First-principles data

cubic ZrIr3 (110) deposited on cubic BP (110) by r2SCAN+rVV10 => shortest film–substrate distance 2.08 angstrom, dipole-induced potential shift at the interface -0.711 eV
tetragonal LaNiSi3 (lanthanum nickel silicide) (I4mm) by DFT-r2SCAN => average interband contribution to Im(ε) in the 800–2500 nm range 34